DFT results

- SrGe4O9 in P321: HSE06 conventional cell volume (Z = 3) 537.2 Å³
- Fe2CoNi in Pmmm: PBE cell volume (4 atoms) 45.36 Å³
- monoclinic Mg3Hf5Zr in Cm: PET-OMAD-S (machine-learned potential) cell volume V (18 atoms) 398.1 Å³
- cubic MnNiIrAl in F-43m: r2SCAN volume of the unit cell (16 atoms) 209.1 Å³